First-principles data

formula  symmetry  method  result
B4 MgSe  -  r2SCAN  unit cell volume (4 atoms) 104.8 Å³
V4InC2Sb  P-6m2  PET-OMAD-S (machine-learned potential)  unit cell volume 104.7 Å³; number of atoms in the cell 8
BiNbO2Cl4  Pm  r²SCAN+rVV10  unit cell volume 186.6 Å³; number of atoms in the cell 8
MgCd2ZnSe4  P3m1  MACE-MPA-0+D3(BJ) (machine-learned potential)  unit cell volume (8 atoms) 213.2 Å³
NpOS  P4/nmm  r2SCAN  unit cell volume (Z = 2) 98.16 Å³
Cs4Au3  R-3m  vdW-DF-cx  unit cell volume (hexagonal axes, Z = 3) 1114 Å³; volume per atom 53.06 Å³
FrCdSbTe3  P21/m  r²SCAN+rVV10  unit cell volume (12 atoms) 472.4 Å³
Cr2OSI2  Pmm2  r²SCAN+rVV10  unit cell volume (Z = 1) 139.2 Å³; volume per atom 23.20 Å³